Formula, Space group, System, Functional, Result
Tl3(CO3)F, #176, -, HSE06 hybrid DFT, electronic permittivity 4.01; refractive index 2.00; birefringence 0.178; reflectance below the gap 0.111; electronic polarisability 17.6 Å³ per formula unit
Nb2NiB2, #65, -, r2SCAN meta-GGA, resistivity times mean free path along worst axis 16.5 ×10⁻¹⁶ Ω m²
Ti4PtGa, #97, +0.8% biaxial strain in the (110) plane, SevenNet-l3i5 (machine-learned potential), "energy relative to the unstrained cell -0.216 meV/atom; mean in-plane stress, positive in tension -0.230 GPa"
AgZn2GaSe4, #121, -, r2SCAN meta-GGA, field gradient Vzz (Ag) 2.38 ×10²¹ V/m²; field gradient's asymmetry (Ag) 0.00; field gradient Vzz (Zn) 1.15 ×10²¹ V/m²; field gradient's asymmetry (Zn) 0.00; quadrupole coupling size (Zn) 3.40 MHz; highest NQR line (Zn) 1.02 MHz